Computed values

BaRh4Ge3 (P4/mmm) by r2SCAN meta-GGA → volume of the unit cell (Z = 1) 151.2 Å³
YOs2Al2B (P4/mmm) by HSE06 hybrid DFT → volume of the unit cell (6 atoms) 94.96 Å³
Si2CGe (Cm) by r2SCAN meta-GGA → volume of the unit cell 128.4 Å³, number of formula units Z 2
BAl3P2Sb2 (Cm) by HSEsol+SOC → volume of the unit cell 344.4 Å³, number of atoms in the cell 16
BaCu2P4 (I4/mmm) by DFT (PBE) → volume of the unit cell 270.3 Å³, number of atoms in the cell 14
RbMnZrF7 (Cmcm) by r2SCAN+U+rVV10 → volume of the unit cell (Z = 4) 598.0 Å³, volume per atom 14.95 Å³
HfZrSn2S4Se4 (C2/m) by r2SCAN+rVV10 → volume of the unit cell 588.3 Å³, number of formula units Z 2
AuTeI3 (P1) by r2SCAN+rVV10 → volume of the unit cell (10 atoms) 384.8 Å³, volume per atom 38.48 Å³
MnPtO4 (Cmmm) by r2SCAN meta-GGA → volume of the unit cell (12 atoms) 120.4 Å³
KMnP3O9 (P-6c2) by PBE+U → volume of the unit cell (28 atoms) 406.6 Å³, volume per atom 14.52 Å³
SnSi3O8 (P2/m) by r2SCAN meta-GGA → volume of the unit cell (12 atoms) 105.7 Å³
C10H8BI2N2 (P-1) by r2SCAN+D3(BJ) → volume of the unit cell (Z = 2) 589.3 Å³, volume per atom 12.81 Å³
YRu (P6_3/mmc) by r2SCAN+D3(BJ) → volume of the unit cell (Z = 2) 90.56 Å³
Si3P4 (P6_3/m) by HSE06 hybrid DFT → volume of the unit cell (14 atoms) 299.0 Å³, volume per atom 21.35 Å³
CaY4Sb4Te (I4/m) by r2SCAN meta-GGA → volume of the unit cell 608.6 Å³, number of atoms in the cell 20, volume per atom 30.43 Å³
NaFe2IO6 (R3) by HSE06 hybrid DFT → volume of the unit cell (hexagonal axes, 30 atoms) 364.3 Å³, volume per atom 12.14 Å³
K2Sn2S5 (C2/c) by r2SCAN meta-GGA → volume of the unit cell 967.0 Å³, number of atoms in the cell 36
CuTlO2 (P-4m2) by MACE-MPA-0 (machine-learned potential) → volume of the unit cell 58.91 Å³, number of formula units Z 1
L12 ScIn3 by DFT (PBE) → volume of the unit cell 92.38 Å³, number of atoms in the cell 4
tetragonal BaO2 (I4/mmm) by DFT (PBE) → volume of the unit cell (Z = 2) 103.2 Å³
InN by DFT-LDA → volume of the unit cell 61.08 Å³, number of formula units Z 2
antiferrodistortive SrTiO3 by rigid-ion Morse (force field) (remark: doubtful) → volume of the unit cell 241.4 Å³, number of formula units Z 4
Ni5SiP (P4/mmm) by r2SCAN meta-GGA → volume of the unit cell 76.37 Å³, number of atoms in the cell 7, volume per atom 10.91 Å³
CsCl-type CsAu (Pm-3m) by r2SCANh → volume of the unit cell 78.92 Å³, number of formula units Z 1
B2 CsI by DFT (PBEsol) → volume of the unit cell 91.49 Å³, number of atoms in the cell 2
AlCl3 (C2/m) by PBE+D3(BJ) → volume of the unit cell (16 atoms) 359.6 Å³, volume per atom 22.47 Å³
TiHfCN (P4/mmm) by DFT (PBE) → volume of the unit cell 44.66 Å³, number of atoms in the cell 4
Ca15Tc(O2)16 (I4/mmm) by r2SCAN meta-GGA → volume of the unit cell (Z = 2) 1154 Å³
La3Au2Sn4 (C2/m) by HSEsol → volume of the unit cell (18 atoms) 486.1 Å³
ZrNbW4Cr2N4 (I4mm) by DFT (PBEsol) → volume of the unit cell (Z = 2) 277.4 Å³
Co2GaAs (P2_1) by PET-OMAD-S (machine-learned potential) → volume of the unit cell (Z = 2) 96.70 Å³
In5As2Sb3 (Imm2) by r2SCAN meta-GGA → volume of the unit cell 648.0 Å³, number of formula units Z 2, volume per atom 32.40 Å³